Task: estimate the r²SCAN+rVV10 with HSE06 band edges result for the Si3N4(10-10) (P31c)/Bi2In4S9(001) (P2_1/m) interface.
Answer: VBO (Si3N4 − Bi2In4S9) 0.117 eV and CBO (Si3N4 − Bi2In4S9) 3.96 eV

Q: What does r²SCAN+rVV10 with HSE06 band edges give for the LaBO3(101) (Pnma)/HfO2(001) (P4_2/nmc) interface?
A: The VBO (LaBO3 − HfO2) is 0.76 eV and the CBO (LaBO3 − HfO2) is 1.19 eV.

Q: What does r²SCAN+rVV10 with HSE06 band edges give for the AlInP2(112) (P-4m2) [zincblende (110)]/InGaAs2(112) (P-4m2) [zincblende (110)] interface (remark: not checked against measurements)?
A: The VBO (AlInP2 − InGaAs2) is -0.85 eV and the CBO (AlInP2 − InGaAs2) is 0.77 eV.

Task: estimate the r²SCAN+rVV10 with HSE06 band edges result for Pnma CaSnO3(100) on Cmc21 HfGeTe4(010).
Answer: VBO (CaSnO3 − HfGeTe4) -3.51 eV and CBO (CaSnO3 − HfGeTe4) 0.04 eV

Task: estimate the r²SCAN+rVV10 with HSE06 band edges result for the Si3Ge(112) (P-4m2) [diamond structure (110)]/CuGaS2(110) (I-42d) interface (remark: not checked against measurements).
Answer: VBO (Si3Ge − CuGaS2) 1.20 eV

Task: estimate the r²SCAN+rVV10 with HSE06 band edges result for the BaTiF6(01-12) (R-3m)/CdSe(110) (F-43m) interface.
Answer: VBO (BaTiF6 − CdSe) -4.42 eV and CBO (BaTiF6 − CdSe) 0.83 eV

Task: estimate the r²SCAN+rVV10 with HSE06 band edges result for the ScAl3N4(010) (Cm) [wurtzite (11-20)]/ZnO(11-20) (P6_3mc) interface.
Answer: VBO (ScAl3N4 − ZnO) 0.28 eV and CBO (ScAl3N4 − ZnO) 2.80 eV

Q: What does r²SCAN+rVV10 with HSE06 band edges give for the MgS(100) (Fm-3m)/AlGaN2(100) (Pmc2_1) [wurtzite (11-20)] interface?
A: The VBO (MgS − AlGaN2) is -0.01 eV and the CBO (MgS − AlGaN2) is -0.56 eV.

Task: estimate the r²SCAN+rVV10 with HSE06 band edges result for the Li2CN2(101) (I4/mmm)/BaTiO3(110) (P4mm) interface.
Answer: VBO (Li2CN2 − BaTiO3) 0.95 eV and CBO (Li2CN2 − BaTiO3) 2.58 eV

Q: What does r²SCAN+rVV10 with HSE06 band edges give for the MgTe2(100) (Pa-3)/KBr(100) (Fm-3m) interface?
A: The VBO (MgTe2 − KBr) is 1.48 eV and the CBO (MgTe2 − KBr) is -2.30 eV.

Q: What does r²SCAN+rVV10 with HSE06 band edges give for the RbLuO2(10-14) (R-3m)/Si(111) (Fd-3m) interface, fit 2?
A: The VBO (RbLuO2 − Si) is -4.03 eV and the CBO (RbLuO2 − Si) is 0.0216 eV.

Q: What does r²SCAN+rVV10 with HSE06 band edges give for the HfO2(110) (Fm-3m)/InOF(101) (Fddd) interface?
A: The VBO (HfO2 − InOF) is 0.988 eV and the CBO (HfO2 − InOF) is 3.28 eV.